Calculated properties

Ag2In2Sb in Cm by PET-OMAD-S (machine-learned potential) → unit cell volume (Z = 2) 218.7 Å³
RbKCsP in P63mc by GGA-PBEsol → cell volume V (8 atoms) 318.4 Å³
lithium peroxide in #62 by r²SCAN → unit cell volume (16 atoms) 128.8 Å³
LiAu2F6 in C2/c by r²SCAN → unit cell volume (Z = 4) 529.2 Å³, volume per atom 14.70 Å³
NbW2Si6 in #12 by GGA-PBE → unit cell volume (Z = 2) 251.9 Å³, volume per atom 14.00 Å³
AgCuNiSn in #216 by PET-MAD-S 1.6 (machine-learned potential) → volume of the conventional unit cell 239.2 Å³, number of atoms in the cell 16
WCS in #12 by r²SCAN → volume of the unit cell 142.6 Å³, number of formula units Z 4
Ge2SnCl8 in #12 by rev-vdW-DF2 → unit cell volume 601.2 Å³, number of formula units Z 2, volume per atom 27.33 Å³
RbKMg2F6 in #225 by PET-OMAD-S (machine-learned potential) → unit cell volume 522.8 Å³, number of formula units Z 4
rubidium chloride in #160 by GGA-PBEsol → volume of the conventional unit cell (hexagonal axes) 418.8 Å³, number of formula units Z 6, volume per atom 34.90 Å³
BaAu2Sn2 in #11 by LDA → volume of the conventional unit cell (10 atoms) 251.5 Å³
NaAgIn2Se3Te in #1 by PBEsol+D3 → conventional cell volume 225.3 Å³, number of atoms in the cell 8
VMnFeMg in #216 by MS-PBEl (remark: doubtful) → volume of the unit cell 235.8 Å³, number of formula units Z 4
Sc2ZrInO in #123 by vdW-DF2 → volume of the conventional unit cell (5 atoms) 94.86 Å³
Mg4V2O9 in P-3c1 by PBE+U → volume of the conventional unit cell (30 atoms) 308.7 Å³, volume per atom 10.29 Å³
Ag2CuAl in Pmmm by PET-OMAD-S (machine-learned potential) → unit cell volume 59.53 Å³, number of atoms in the cell 4